First-principles data

Lu4Y2MgNi2 in Immm / DFT (r2SCAN) / conventional cell volume (Z = 4) 871.9 Å³
MgH4ZnO4 in P2/m / MACE-MPA-0+D3(BJ) (machine-learned potential) / conventional cell volume 80.99 Å³ / number of atoms in the cell 10
TiRuRh2 in P4/mmm, #123 / DFT (PBEsol) / conventional cell volume (Z = 1) 54.93 Å³
ordered Si0.5Ge0.5S2 in P222_1, #17 / hybrid DFT (HSE06) / conventional cell volume (12 atoms) 281.7 Å³
Hf2Sb3Te in Cm, #8 / r²SCAN+rVV10 / conventional cell volume 294.8 Å³ / number of atoms in the cell 12
SO2 in P4_2/mnm, #136 / vdW-DF2 / conventional cell volume 70.68 Å³ / number of formula units Z 2
Ta8Ni in I4/mmm, #139 / DFT (PBEsol) / conventional cell volume 304.0 Å³ / number of formula units Z 2
HfZr4N5 in I4/m / revPBE / conventional cell volume 245.0 Å³ / number of atoms in the cell 20